Computed values

- Ba₂NH (barium hydride nitride) (R-3m): r2SCAN+rVV10 density 5.11 g/cm³, cohesive energy of the solid 3.61 eV atom⁻¹